r²SCAN+rVV10 run on TcZn2Br8 [C2/m] finished: formation energy relative to the convex hull = 62 meV atom⁻¹, atomisation energy per atom = 2.74 eV/atom, density = 4.53 g/cm^3
r2SCAN run on GaB2P2Sb [P3m1], at 5 GPa finished: minimum optical phonon frequency ω_min at the Γ point (imaginary modes negative) = 88.14 cm^-1
r²SCAN0 run on SrAl2Si2O8 [P-3], on the lattice of BaAl2Si2O8 finished: calculated Eg (direct) = 7.628 eV
r²SCAN+rVV10 run on C18H18O4S2 [C2] finished: CBM effective mass = 3.10 m0
r²SCAN+rVV10 run on Bi4Au2Ba [P42/mnm] finished: imaginary part of the dielectric constant due to interband transitions at 0.5 eV = 43, imaginary part of the dielectric constant due to interband transitions at 0.75 eV = 24, imaginary part of the dielectric constant due to interband transitions at 1 eV = 32, imaginary part of the dielectric constant due to interband transitions at 1.25 eV = 34, imaginary part of the dielectric constant due to interband transitions at 1.5 eV = 31, imaginary part of the dielectric constant due to interband transitions at 2 eV = 30
r²SCAN+rVV10 run on glassy As11Sb10Se79 finished: density = 4.533 g/cm^3, average bond distance = 2.459 Å
PET-MAD-S 1.6 (machine-learned potential) run on MgScPt4Si2 [Amm2], Cu substituting for Pt (site 2 of 2), 1 in 12 finished: ΔE_sub = 1.2 eV
r²SCAN+U run on V2ScO6 [Cm] finished: volume = 13 Å³/atom